Computed values

(110) Ir2CoZn surface (P4mm), 7.6 Å thick
functional: PBEsol+DMFT
electronic heat capacity coefficient γ: 22.920 mJ/(mol K²)

Zr2TiSi6 (C222)
functional: PBEsol+DMFT
electronic heat capacity coefficient γ: 9.432 mJ/(mol K²)

Co3Al3Si (R-3m)
functional: PBEsol+DMFT
electronic heat capacity coefficient γ: 19.404 mJ/(mol K²)

TaNb2SiC4 (P3m1), P3m1 order with 20% unlike pairs
functional: PBEsol+DMFT
electronic heat capacity coefficient γ: 10.216 mJ/(mol K²)

LaNiBi (P6_3/mmc)
functional: PBEsol+DMFT
electronic heat capacity coefficient γ: 3.618 mJ/(mol K²)

Nb3Zn2In (P4/mmm)
functional: PBEsol+DMFT
electronic heat capacity coefficient γ: 7.926 mJ/(mol K²)

InMoIr2 (P4/mmm)
functional: PBEsol+DMFT
electronic heat capacity coefficient γ: 5.008 mJ/(mol K²)

HfScRu (Pmmm)
functional: PBEsol+DMFT
electronic heat capacity coefficient γ: 5.205 mJ/(mol K²)

SrFe2P2 (I4/mmm), (101) surface, 7.1 Å film
functional: PBEsol+DMFT
electronic heat capacity coefficient γ: 50.85 mJ/(mol K²)

V8CrFe3 (C2/m)
functional: PBEsol+DMFT
electronic heat capacity coefficient γ: 41.10 mJ/(mol K²)

PdCuO2 (R-3m)
functional: PBEsol+DMFT
electronic heat capacity coefficient γ: 18.680 mJ/(mol K²)

Cu4NiSi2S7 (C2), 6 GPa
functional: PBEsol+DMFT
electronic heat capacity coefficient γ: 34.52 mJ/(mol K²)